Calculated properties

Task: estimate the DFT-PBEsol result for alpha-alane (aluminum trihydride).
Answer: cell volume (hexagonal axes) 189.5 Å³, number of formula units Z 6 and volume per atom 7.897 Å³

Task: estimate the DFT-r2SCAN result for Al6 Ru2 Ta1 (Fmmm).
Answer: cell volume 528.1 Å³ and number of atoms in the cell 36

Q: What does DFT-r2SCAN give for Ge4 Mn4 Th1 Y2 (I4/mmm)?
A: The cell volume is 429.2 Å³ and the number of atoms in the cell is 22.

Task: estimate the DFT-PBEsol result for Co3 Nb1 (I4/mmm).
Answer: cell volume 93.67 Å³, number of formula units Z 2 and volume per atom 11.71 Å³

Q: What does DFT-PBEsol give for F6 In1 Sc1 Tl2 (Fm-3m)?
A: The cell volume (Z = 4) is 741.2 Å³.

Q: What does r2SCAN+U give for Li2 Mn1 O6 Ru1 (C2)?
A: The cell volume (Z = 2) is 207.8 Å³.

Q: What does DFT-PBEsol give for Mg5 S6 Zn1 (P31m)?
A: The cell volume is 263.5 Å³ and the number of atoms in the cell is 12.

Task: estimate the DFT-HSE06 result for YScAg4 (C2/m).
Answer: cell volume (Z = 2) 242.6 Å³

Q: What does DFT-r2SCAN give for Cu2 Ni1 Sr1 (R-3m)?
A: The cell volume (hexagonal axes) is 228.4 Å³ and the number of formula units Z is 3.

Task: estimate the r2SCAN+rVV10 result for O4 Pd3 Sr1 (Pm-3n).
Answer: cell volume 197.4 Å³, number of formula units Z 2 and volume per atom 12.34 Å³

Task: estimate the TPSS result for O9 Sn1 Sr3 Zr2 (P4/mmm).
Answer: cell volume 213.2 Å³ and number of atoms in the cell 15

Task: estimate the GFN1-xTB (tight binding) result for Mo1 N8 Ti7 (P2/m).
Answer: cell volume 147.7 Å³, number of atoms in the cell 16 and volume per atom 9.233 Å³

Task: estimate the r2SCAN+rVV10 result for Ag2 Si1 Te4 Zn1 (I-4).
Answer: cell volume 469.4 Å³ and number of formula units Z 2

Task: estimate the SevenNet-l3i5 (machine-learned potential) result for Bi1 Cu1 Ti1 (P6_3/mmc) (remark: doubtful: it relaxed to a cell whose proportions differ from the given one's by over 8%).
Answer: cell volume 111.0 Å³ and number of formula units Z 2

Task: estimate the DFT-r2SCAN result for Bi2 Cs1 Mg4 Sb1 (P4/mmm).
Answer: cell volume (8 atoms) 265.1 Å³ and volume per atom 33.13 Å³

Q: What does r2SCAN+U give for NaFe2Mo3O12 (P-1)?
A: The cell volume is 519.5 Å³ and the number of atoms in the cell is 36.

Task: estimate the DFT (LDA) result for Ge2 O8 Si1 Zr1 (Cmm2).
Answer: cell volume 230.4 Å³ and number of formula units Z 2

Task: estimate the DFT-r2SCAN result for Fe2 Os1 Ru1 Si4 Sr2 (C222) (remark: not the ground state).
Answer: cell volume (Z = 2) 353.0 Å³

Q: What does rev-vdW-DF2 give for Cs2 F2 H1 I3 (C2/m)?
A: The cell volume is 538.4 Å³ and the number of formula units Z is 2.

Task: estimate the revTPSS result for Au1 S2 V1 (R-3m).
Answer: cell volume (hexagonal axes) 197.5 Å³ and number of atoms in the cell 12

Task: estimate the DFT-PBEsol result for BaRhPdBi2 (P21/m).
Answer: cell volume (10 atoms) 249.2 Å³

Q: What does rev-vdW-DF2 give for Mo3 S2 Se6 V1 (P3m1)?
A: The cell volume is 233.6 Å³ and the number of atoms in the cell is 12.

Q: What does vdW-DF3-opt1 give for ZrTa2Mo (P4/mmm)?
A: The cell volume (Z = 1) is 72.35 Å³.

Q: What does DFT-r2SCAN give for CaPtSi3 (I4mm)?
A: The cell volume (Z = 2) is 175.8 Å³.

Task: estimate the PET-MAD-S 1.6 (machine-learned potential) result for Ba1 La2 Pt3 Sn3 (R32).
Answer: cell volume (hexagonal axes, Z = 3) 721.5 Å³ and volume per atom 26.72 Å³

Task: estimate the r2SCAN+rVV10 result for Cs2 O7 Sr1 Ta2 (I4/mmm).
Answer: cell volume 381.1 Å³, number of formula units Z 2 and volume per atom 15.88 Å³

Task: estimate the DFT-PBE result for O6 Pb1 Sr1 Ti1 Zr1 (F-43m).
Answer: cell volume 536.6 Å³ and number of atoms in the cell 40

Task: estimate the DFT-r2SCAN result for B2 Ga2 P3 Sb1 (R3m).
Answer: cell volume (hexagonal axes) 421.3 Å³ and number of atoms in the cell 24

Task: estimate the PET-OMat-S (machine-learned potential) result for Fe2CoPt3Ni2 (Fmm2).
Answer: cell volume 420.8 Å³ and number of atoms in the cell 32

Q: What does DFT-PBEsol give for As3 Ba2 Bi1 Mg4 (Cm)?
A: The cell volume (Z = 2) is 561.6 Å³.

Task: estimate the DFT-PBEsol result for La6 O1 S1 Sc2 (Fm-3m).
Answer: cell volume 1160 Å³ and number of atoms in the cell 40

Task: estimate the DFT-r2SCAN result for Al1 Ru6 Ta5 (Immm).
Answer: cell volume (24 atoms) 367.2 Å³